First-principles data

At the DFT (LDA) level, SiS₂ (space group P3₁21) shows a volume of the unit cell of 181.7 Å³ and a number of atoms in the cell of 9.
According to DFT-HSE06, ZnAu₂SiTe₄ (space group I4̄) has a volume of the unit cell (16 atoms) of 468.5 Å³.
According to r2SCAN+rVV10, SrGe₂F₆ (space group C2/m) has a volume of the unit cell (18 atoms) of 287.8 Å³ and a volume per atom of 15.99 Å³.
According to DFT-PBEsol, MnCuFe₈Pd₄Ni₂ (space group I4/mmm) has a volume of the unit cell of 383.6 Å³ and a number of atoms in the cell of 32.
At the DFT-PBEsol level, ZrTiW₁₂ (space group Cmmm) shows a volume of the unit cell of 448.2 Å³ and a number of formula units Z of 2.
According to MACE-MPA-0 (machine-learned potential), Cs2NbBr6 (space group C2/m) has a volume of the unit cell (Z = 2) of 691.7 Å³.
At the r2SCAN+U level, MnFe₂O₄ (space group Imma) shows a volume of the unit cell (28 atoms) of 306.9 Å³.
At the DFT-r2SCAN level, Co₂Cr₃O₁₂ (space group Pbcn) shows a volume of the unit cell of 876.5 Å³ and a number of formula units Z of 4.
At the MACE-MPA-0+D3(BJ) (machine-learned potential) level, rhombohedral BiAlO3 (space group R3c) shows a volume of the unit cell (hexagonal axes) of 337.9 Å³ and a number of atoms in the cell of 30.
At the r2SCAN+rVV10 level, Ba₂GeSe (space group Cmcm) shows a volume of the unit cell of 558.9 Å³, a number of formula units Z of 4 and a volume per atom of 34.93 Å³.
According to MACE-MPA-0 (machine-learned potential), V2SeTe (space group C2/m) has a volume of the unit cell of 302.7 Å³ and a number of atoms in the cell of 16.
According to RPBE, AgVO2(IO3)2 (space group Pccn) (remark: it relaxed far from the starting structure) has a volume of the unit cell of 3711 Å³ and a number of atoms in the cell of 192.
According to DFT-PBE, Rb₂Te (space group I4/mmm) has a volume of the unit cell of 265.7 Å³ and a number of formula units Z of 2.
According to DFT-r2SCAN, Zr2FeSi2 (space group C2/m) has a volume of the unit cell (20 atoms) of 319.8 Å³.
At the RPBE level, Hg₃Zn₃SSe₅ (space group P3m1) shows a volume of the unit cell of 326.8 Å³ and a number of atoms in the cell of 12.
According to DFT-r2SCAN, HfV₁₅B₁₆ (space group Pmm2) has a volume of the unit cell (32 atoms) of 294.7 Å³.
At the r2SCAN+rVV10 level, Pt₂Au₃GeTe₁₂ (space group P2/m) shows a volume of the unit cell (18 atoms) of 470.9 Å³.
At the DFT-r2SCAN level, Be₂Al₇C (space group P3̄m1) shows a volume of the unit cell (Z = 1) of 135.5 Å³.
According to DFT (LDA), YScAg₂ (space group P4/mmm) has a volume of the unit cell (Z = 1) of 81.58 Å³.
At the DFT-PBEsol level, PbMn₂S₆ (space group P3̄1m) (remark: not the ground state) shows a volume of the unit cell (Z = 1) of 173.5 Å³ and a volume per atom of 19.27 Å³.
At the HSEsol level, KInTe2 (space group I-4m2) shows a volume of the unit cell (8 atoms) of 283.2 Å³.
At the PBE+U level, Ba₄Ni₆MoO₁₆ (space group Fmm2) shows a volume of the unit cell of 1994 Å³, a number of atoms in the cell of 108 and a volume per atom of 18.46 Å³.
At the r2SCANh level, BaSrAuN (space group Cmcm) shows a volume of the unit cell (Z = 4) of 408.3 Å³.
According to DFT-PBE, AlIn₃N₂As₂ (space group P3m1) has a volume of the unit cell of 164.9 Å³ and a number of formula units Z of 1.